DFT results

formula	space group	case	theory	remark	result
orthorhombic AuYBaSe₃	Cmcm	-	HSE06 + SOC	-	relaxation-time-normalized electrical conductivity of the undoped crystal at 900 K 4e-05 ×10¹⁸ per Ω m s
tetragonal Ga₄ZnNi₅	P4/mmm	-	r2SCAN meta-GGA	-	interband imaginary permittivity ε″ at 3 eV 7.1; interband imaginary permittivity ε″ at 5 eV 8.7
stillwellite-type SrBPO₅	-	-	r2SCAN meta-GGA	-	vibrational contribution to the free energy at 50 K 100 meV per atom; vibrational contribution to the free energy at 100 K 99 meV per atom; vibrational contribution to the free energy at 200 K 91 meV per atom; vibrational contribution to the free energy at 298 K 78 meV per atom; vibrational contribution to the free energy at 600 K 8 meV per atom; vibrational contribution to the free energy at 1000 K -135 meV per atom
La2MgIr4Ga3	P-4m2	-	r2SCAN meta-GGA	-	calculated band gap Eg 0.00 eV
monoclinic PtS₂O₈	C2/m	-	r2SCAN+rVV10	-	distance to the convex hull 0.0 meV per atom; cohesive energy 4.26 eV atom⁻¹; volumetric mass density 4.57 g/cm³; ΔHf (incl. SOC) -1.076 eV atom⁻¹
rhombohedral Nb₆YRbCl₁₈	R3	-	r2SCAN+rVV10	-	normalized first moment of the occupied Cl 3p projected density of states about the VBM -4.40 eV
tetragonal Cr₅S₄	I4/m	-	r2SCAN meta-GGA	not the ground state; doubtful	volumetric mass density 4.040 g/cm³; average nearest-neighbor distance ⟨dNN⟩ 2.445 Å; lattice parameter a 9.390 Å; lattice constant c 3.619 Å; average distance from the Cr site to its first coordination shell 2.628 Å
tetragonal Cu₆HfSi₂	P4/mmm	-	r2SCAN meta-GGA	-	bulk modulus K 160 GPa
monoclinic AuFeO₃	C2/m	-	r2SCAN+U	-	maximum sphere-projected spin moment 3.81 μB
RbNpSn2Br8	P2/m	-	r2SCAN+rVV10	-	distance to the convex hull 97 meV per atom; cohesive energy 3.37 eV atom⁻¹; volumetric mass density 4.52 g/cm³; ΔHf (incl. SOC) -1.300 eV atom⁻¹
hexagonal SnAu₂Sr	P6₃/mmc	-	r2SCAN meta-GGA	-	Sr 4d contribution to N(EF) in states per eV per Sr atom 0.40; Au 5d contribution to N(EF) in states per eV per Au atom 0.097; Sn 5s contribution to N(EF) in states per eV per Sn atom 0.078; Sn 5p contribution to N(EF) in states per eV per Sn atom 0.68
monoclinic Ag₄Br₂ClF₂	C2/m	-	r2SCAN meta-GGA	-	atomic volume 21.0 Å³ per atom
orthorhombic In₃Cd₂NaBa₆	Immm	-	PET-OMAD-S (machine-learned potential)	-	softest optical mode frequency at q = 0 (negative if unstable) 10.55 cm^-1
tetragonal ordered Mg₃In₀.₈Al₀.₂	P4/mmm	-	r2SCAN meta-GGA	-	interband imaginary permittivity ε″ at 0.5 eV 61; interband imaginary permittivity ε″ at 0.75 eV 24; interband imaginary permittivity ε″ at 1 eV 57; interband imaginary permittivity ε″ at 1.25 eV 66; interband imaginary permittivity ε″ at 1.5 eV 29; interband imaginary permittivity ε″ at 2 eV 15
orthorhombic Fe₂V	Immm	-	r2SCAN+SOC	doubtful	net magnetization 1.13 μB per atom
tetragonal AuCuRb₂C₄	P4/mmm	m/n superlattice, m = 1, n = 1	DFT (PBEsol)	-	c33 360.0 GPa; c44 1.33 GPa; median photon energy hν for optical transitions 4.399 eV; Hill-averaged Poisson ratio 0.295